r2SCAN meta-GGA predicts that La1 S3 Y1 (Cmcm) has a net magnetic moment of 0.00 μB/formula unit.
DFT (PBEsol) gives Co1 Fe1 Nb1 Si1 (F4̄3m) (remark: another spin order may be lower) a net magnetic moment of 1.96 μB/formula unit.
PBEsol+SOC gives SrMnGe (P4/nmm) (remark: other calculations of this phase find no net moment) a net magnetic moment of 2.18 μB/formula unit.
r2SCAN meta-GGA gives TaPt3 (Pmmn) a net magnetic moment of 0.00 μB/formula unit.
HSE06 hybrid DFT gives Ba1 F6 Ni1 Zn1 (P312) (remark: another spin order may be lower) a net magnetic moment of 2.00 μB/formula unit.
HSE06 hybrid DFT predicts that Co2 Pb1 V1 (Fm3̄m) (remark: doubtful: the cell isn't fully relaxed; another spin order may be lower) has a net magnetic moment of 3.76 μB/formula unit.
r²SCAN+rVV10 gives Ag2 Br2 Hg1 O1 (Cmc2₁) a net magnetic moment of 0.00 μB/formula unit.
r²SCAN+rVV10 predicts that Br4 Cs2 I2 Sn1 (Imm2) has a net magnetic moment of 0.00 μB/formula unit.
DFT (PBEsol) predicts that C1 Ge3 Y5 (P6₃/mcm) has a net magnetic moment of 0.00 μB/formula unit.
r2SCAN meta-GGA predicts that BaAuGe (P-6m2) has a net magnetic moment of 0.00 μB/formula unit.
DFT (PBE) predicts that Hf1 Se1 Si1 (P4/nmm) has a net magnetic moment of 0.00 μB/formula unit.
r²SCAN+rVV10 gives Ba2FeAs2 (Ibam) (remark: the magnetic order is undecided) a net magnetic moment of 0.00 μB/formula unit.
r2SCAN meta-GGA predicts that TaMn₂ Laves phase has a net magnetic moment of 0.00 μB/formula unit.
r²SCAN+rVV10 predicts that Na3Y3PaSe8 (R-3m) has a net magnetic moment of 0.00 μB/formula unit.
r²SCAN+rVV10 gives As5 N2 Sr12 (C2/m) a net magnetic moment of 2.78 μB/formula unit.
r2SCAN meta-GGA gives Cr2FePd9 (P4/mmm) a net magnetic moment of 0.00 μB/formula unit.